Calculations on Ga<sub>2</sub>B<sub>4</sub>As<sub>3</sub>Sb<sub>3</sub> (space group P3m1) (-1% biaxial strain parallel to (0001)) with GGA-PBEsol yield a lowest optical phonon at the zone centre (negative if imaginary) of 46.13 cm⁻¹. With r²SCAN, we obtain for V<sub>6</sub>GeAs (space group Pm-3) a colour CIELAB (L*) of 82, a colour CIELAB (a*) of 1, a colour CIELAB (b*) of 1 and a colour CIELAB (C*) of 1.